DFT results

According to r2SCAN, Ag12Mg3Zn [P4/mmm, #123] has an interband ε2 at 3 eV of 6.5 and an interband ε2 at 5 eV of 3.3. According to r2SCAN, Ca3Pd7P2 [Cmmm] has an interband ε2 at 0.5 eV of 69, an interband ε2 at 0.75 eV of 38, an interband ε2 at 1 eV of 27, an interband ε2 at 1.25 eV of 17, an interband ε2 at 1.5 eV of 20 and an interband ε2 at 2 eV of 17. According to r2SCAN, Mo3Ir5 [Amm2] has an interband ε2 at 0.5 eV of 96, an interband ε2 at 0.75 eV of 76, an interband ε2 at 1 eV of 49, an interband ε2 at 1.25 eV of 40, an interband ε2 at 1.5 eV of 40 and an interband ε2 at 2 eV of 40. According to r2SCAN, AuMn4S8 [F-43m, #216] has an interband ε2 at 0.5 eV of 7.0, an interband ε2 at 0.75 eV of 16, an interband ε2 at 1 eV of 15, an interband ε2 at 1.25 eV of 15, an interband ε2 at 1.5 eV of 14 and an interband ε2 at 2 eV of 11. According to r2SCAN, B2RhW2 [Immm, #71] has an interband ε2 at 3 eV of 18 and an interband ε2 at 5 eV of 12. At the r2SCAN level, MoZn3 [Pm-3m, #221] shows an interband ε2 at 3 eV of 20 and an interband ε2 at 5 eV of 18. According to r2SCAN, CoFe7 [Immm, #71] has an interband ε2 at 0.5 eV of 21, an interband ε2 at 0.75 eV of 17, an interband ε2 at 1 eV of 20, an interband ε2 at 1.25 eV of 21, an interband ε2 at 1.5 eV of 21 and an interband ε2 at 2 eV of 18. At the r2SCAN level, YSc2ZrO [P4/mmm] shows an interband ε2 at 0.5 eV of 63, an interband ε2 at 0.75 eV of 51, an interband ε2 at 1 eV of 35, an interband ε2 at 1.25 eV of 23, an interband ε2 at 1.5 eV of 18 and an interband ε2 at 2 eV of 15. According to r2SCAN, AuBPd3 [Amm2, #38] has an interband ε2 at 0.5 eV of 53, an interband ε2 at 0.75 eV of 22, an interband ε2 at 1 eV of 16, an interband ε2 at 1.25 eV of 21, an interband ε2 at 1.5 eV of 19 and an interband ε2 at 2 eV of 13. At the r2SCAN level, BRh3Sb [P-1, #2] shows an interband ε2 at 3 eV of 14 and an interband ε2 at 5 eV of 9.8. According to r2SCAN, AsIrNa [P4/nmm, #129] has an interband ε2 at 3 eV of 10 and an interband ε2 at 5 eV of 5.0. According to r2SCAN, Ca2HgPd2 [Immm, #71] has an interband ε2 at 0.5 eV of 30, an interband ε2 at 0.75 eV of 22, an interband ε2 at 1 eV of 17, an interband ε2 at 1.25 eV of 16, an interband ε2 at 1.5 eV of 9.4 and an interband ε2 at 2 eV of 10. According to r2SCAN, Al4Hf3Zn2 [C2/m, #12] has an interband ε2 at 3 eV of 20 and an interband ε2 at 5 eV of 12. According to r2SCAN, HfMoTi2 [P4/mmm, #123] has an interband ε2 at 0.5 eV of 74, an interband ε2 at 0.75 eV of 52, an interband ε2 at 1 eV of 29, an interband ε2 at 1.25 eV of 23, an interband ε2 at 1.5 eV of 26 and an interband ε2 at 2 eV of 22. According to r2SCAN, NOSc6Zn2 [Fm-3m, #225] has an interband ε2 at 0.5 eV of 7.1, an interband ε2 at 0.75 eV of 16, an interband ε2 at 1 eV of 16, an interband ε2 at 1.25 eV of 16, an interband ε2 at 1.5 eV of 15 and an interband ε2 at 2 eV of 20. At the r2SCAN level, Ni2SiZn3 [Fd-3m, #227] shows an interband ε2 at 0.5 eV of 42, an interband ε2 at 0.75 eV of 9.4, an interband ε2 at 1 eV of 10, an interband ε2 at 1.25 eV of 23, an interband ε2 at 1.5 eV of 31 and an interband ε2 at 2 eV of 28. According to r2SCAN, Ag4CaMg2Sr [R-3m, #166] has an interband ε2 at 3 eV of 2.9 and an interband ε2 at 5 eV of 3.3. At the r2SCAN level, Mg4Y [I4/m, #87] shows an interband ε2 at 0.5 eV of 79, an interband ε2 at 0.75 eV of 91, an interband ε2 at 1 eV of 48, an interband ε2 at 1.25 eV of 36, an interband ε2 at 1.5 eV of 21 and an interband ε2 at 2 eV of 19. At the r2SCAN level, AlMg3Pd2 [Fd-3m, #227] shows an interband ε2 at 0.5 eV of 84, an interband ε2 at 0.75 eV of 34, an interband ε2 at 1 eV of 24, an interband ε2 at 1.25 eV of 17, an interband ε2 at 1.5 eV of 17 and an interband ε2 at 2 eV of 21. According to r2SCAN, CrMnCoSi [F-43m] has an interband ε2 at 0.5 eV of 16, an interband ε2 at 0.75 eV of 17, an interband ε2 at 1 eV of 14, an interband ε2 at 1.25 eV of 13, an interband ε2 at 1.5 eV of 17 and an interband ε2 at 2 eV of 13. At the r2SCAN+rVV10 level, Na2Sn3Te6 [C2/m] shows an interband ε2 at 3 eV of 9.3 and an interband ε2 at 5 eV of 9.3. At the r2SCAN level, NiSiZn [P4/nmm, #129] shows an interband ε2 at 3 eV of 8.5 and an interband ε2 at 5 eV of 8.2. At the r2SCAN level, Au3Ga4PtSr2 [P-4m2, #115] shows an interband ε2 at 0.5 eV of 62, an interband ε2 at 0.75 eV of 61, an interband ε2 at 1 eV of 46, an interband ε2 at 1.25 eV of 29, an interband ε2 at 1.5 eV of 22 and an interband ε2 at 2 eV of 16. According to r2SCAN, SrCaLa2In4 [R-3m] has an interband ε2 at 3 eV of 5.5 and an interband ε2 at 5 eV of 5.7. According to r2SCAN, Au4MgY3 [R-3m, #166] has an interband ε2 at 0.5 eV of 98, an interband ε2 at 0.75 eV of 62, an interband ε2 at 1 eV of 32, an interband ε2 at 1.25 eV of 16, an interband ε2 at 1.5 eV of 10 and an interband ε2 at 2 eV of 7.0. According to r2SCAN+rVV10, CaLa5Se6 [C2/m, #12] has an interband ε2 at 0.5 eV of 36, an interband ε2 at 0.75 eV of 8.3, an interband ε2 at 1 eV of 3.6, an interband ε2 at 1.25 eV of 2.2, an interband ε2 at 1.5 eV of 2.0 and an interband ε2 at 2 eV of 2.5. According to r2SCAN, GeIr2Li6 [R-3m, #166] has an interband ε2 at 3 eV of 10 and an interband ε2 at 5 eV of 4.1. At the r2SCAN level, CoHfRuSc [F-43m, #216] shows an interband ε2 at 0.5 eV of 26, an interband ε2 at 0.75 eV of 34, an interband ε2 at 1 eV of 26, an interband ε2 at 1.25 eV of 21, an interband ε2 at 1.5 eV of 21 and an interband ε2 at 2 eV of 17. At the r2SCAN level, CaCoMnSi2 [I-4m2, #119] shows an interband ε2 at 3 eV of 13 and an interband ε2 at 5 eV of 6.4. According to r2SCAN, La2MoC2 [P42/mnm] has an interband ε2 at 0.5 eV of 35, an interband ε2 at 0.75 eV of 35, an interband ε2 at 1 eV of 38, an interband ε2 at 1.25 eV of 28, an interband ε2 at 1.5 eV of 23 and an interband ε2 at 2 eV of 20. At the r2SCAN level, GeHf2Pd2 [P4/mbm, #127] shows an interband ε2 at 0.5 eV of 33, an interband ε2 at 0.75 eV of 31, an interband ε2 at 1 eV of 35, an interband ε2 at 1.25 eV of 43, an interband ε2 at 1.5 eV of 33 and an interband ε2 at 2 eV of 24. According to r2SCAN, CoPdP [P4/nmm] has an interband ε2 at 3 eV of 12 and an interband ε2 at 5 eV of 9.5.